First-principles data

compound & space group & theory & result \\
\hline
MgGeAsP & I2_12_12_1, no. 24 & PBEsol & unit cell volume 371.3 Å³; number of atoms in the cell 16 \\
SnSi6C3Ge4 & R3m, no. 160 & r²SCAN & volume of the unit cell (hexagonal axes) 720.6 Å³; number of formula units Z 3 \\
Na2Lu2B2TeO10 & P2_1/c, no. 14 & r²SCAN & conventional cell volume 396.4 Å³; number of atoms in the cell 34; volume per atom 11.66 Å³ \\
Ba2C2Cl & C2/c & PBEsol & volume of the unit cell 506.0 Å³; number of formula units Z 4; volume per atom 25.30 Å³ \\
Cu3Ta7O19 (copper tantalum oxide) & P-1, no. 2 & r2SCAN+U & volume of the conventional unit cell 343.1 Å³; number of atoms in the cell 29; volume per atom 11.83 Å³ \\
hexagonal close-packed titanium & - & SevenNet-l3i5 (machine-learned potential) & unit-cell volume (2 atoms) 34.73 Å³; volume per atom 17.36 Å³ \\
RbNbCl6 (rubidium niobium chloride) & C2/m, no. 12 & r²SCAN & cell volume 465.4 Å³; number of atoms in the cell 16 \\
Nb2SiO5 & P-1 & r²SCAN & unit cell volume (Z = 8) 755.2 Å³ \\